With HSE06, we obtain for AsCdP3Si2Zn (space group No. 1) a unit cell volume of 166.3 Å³ and a number of formula units Z of 1.

Calculations on Na2LiSbS4 (space group C2) with MACE-MPA-0 (machine-learned potential) yield a unit cell volume (48 atoms) of 1201 Å³.